First-principles data

formula  symmetry  theory  result
Pd3Au2Ge  Cmmm  DFT-r2SCAN  ρλ figure of merit along the worst transport axis 15.9 ×10⁻¹⁶ Ω m²
Sr4Ca3Zn2  C2/m  DFT-r2SCAN  ρλ figure of merit along the worst transport axis 42.1 ×10⁻¹⁶ Ω m²; spin polarization P of the electric current -22 %
Au2SiTe3  Imm2  r2SCAN+rVV10  ρλ figure of merit along the worst transport axis 127 ×10⁻¹⁶ Ω m²
W2Co3P  P6_3/mmc  DFT-r2SCAN  ρλ figure of merit along the worst transport axis 14.2 ×10⁻¹⁶ Ω m²
ZnPt3O8  R-3m  r2SCAN+rVV10  ρλ figure of merit along the worst transport axis 96.9 ×10⁻¹⁶ Ω m²; spin polarization P of the electric current -100 %
Y5Ir4Ag  P4/mmm  DFT-r2SCAN  ρλ figure of merit along the worst transport axis 26.2 ×10⁻¹⁶ Ω m²
VSnSb  Fmmm  DFT-r2SCAN  ρλ figure of merit along the worst transport axis 41.6 ×10⁻¹⁶ Ω m²
NbPo2  R3m  r2SCAN+rVV10  ρλ figure of merit along the worst transport axis 336 ×10⁻¹⁶ Ω m²; spin polarization P of the electric current -49 %
Y2BiSb  I41/amd  r2SCAN+rVV10  ρλ figure of merit along the worst transport axis 82.0 ×10⁻¹⁶ Ω m²
AgCuSnTe3  P2_1/m  r2SCAN+rVV10  ρλ figure of merit along the worst transport axis 29.3 ×10⁻¹⁶ Ω m²
Ti2SbTe2  R-3m  r2SCAN+rVV10  ρλ figure of merit along the worst transport axis 143 ×10⁻¹⁶ Ω m²
LaFeIn2  Cmcm  DFT-r2SCAN  ρλ figure of merit along the worst transport axis 71.9 ×10⁻¹⁶ Ω m²
CaZnGa3  I4mm  DFT-r2SCAN  ρλ figure of merit along the worst transport axis 54.5 ×10⁻¹⁶ Ω m²
Ba2Au4Ge3Si  P-4m2  DFT-r2SCAN  ρλ figure of merit along the worst transport axis 33.5 ×10⁻¹⁶ Ω m²
PdPt14As  Amm2  DFT-r2SCAN  ρλ figure of merit along the worst transport axis 7.64 ×10⁻¹⁶ Ω m²
YTaN2  R-3m  DFT-r2SCAN  ρλ figure of merit along the worst transport axis 14.8 ×10⁻¹⁶ Ω m²
Ni4IrCu  C2/m  DFT-r2SCAN  ρλ figure of merit along the worst transport axis 10.6 ×10⁻¹⁶ Ω m²; spin polarization P of the electric current 40 %
Sr3AuIn3Ge2  P-62m  DFT-r2SCAN  ρλ figure of merit along the worst transport axis 48.3 ×10⁻¹⁶ Ω m²
Ca2Au6In  P-3m1  DFT-r2SCAN  ρλ figure of merit along the worst transport axis 29.4 ×10⁻¹⁶ Ω m²
Ni3AuAl2  P4/mmm  DFT-r2SCAN  ρλ figure of merit along the worst transport axis 10.2 ×10⁻¹⁶ Ω m²
NiRhO4  I4_1md  r2SCAN+U  ρλ figure of merit along the worst transport axis 35.5 ×10⁻¹⁶ Ω m²; spin polarization P of the electric current 25 %
BaRh2P2  C2/c  DFT-r2SCAN  ρλ figure of merit along the worst transport axis 49.3 ×10⁻¹⁶ Ω m²
Lu2Ni2In  Cmmm  DFT-r2SCAN  ρλ figure of merit along the worst transport axis 29.2 ×10⁻¹⁶ Ω m²
CaPtGe2Si  I4mm  DFT-r2SCAN  ρλ figure of merit along the worst transport axis 17.2 ×10⁻¹⁶ Ω m²
ZrAuIn2  P4/mmm  DFT-r2SCAN  ρλ figure of merit along the worst transport axis 18.3 ×10⁻¹⁶ Ω m²
La2CoSb4  P-4m2  r2SCAN+rVV10  ρλ figure of merit along the worst transport axis 257 ×10⁻¹⁶ Ω m²
NiRh2Se2  Ibam  DFT-r2SCAN  ρλ figure of merit along the worst transport axis 39.5 ×10⁻¹⁶ Ω m²
Cu2FeTi3S8  R-3m  DFT-r2SCAN  ρλ figure of merit along the worst transport axis 49.5 ×10⁻¹⁶ Ω m²
ScPt4  Imma  DFT-r2SCAN  ρλ figure of merit along the worst transport axis 24.6 ×10⁻¹⁶ Ω m²
Sc2InAl  Cmmm  DFT-r2SCAN  ρλ figure of merit along the worst transport axis 18.3 ×10⁻¹⁶ Ω m²
ScNi4Cu8  I4/mmm  DFT-r2SCAN  ρλ figure of merit along the worst transport axis 13.4 ×10⁻¹⁶ Ω m²
TaVMn2Ir2Al2  P-4m2  DFT-r2SCAN  ρλ figure of merit along the worst transport axis 354 ×10⁻¹⁶ Ω m²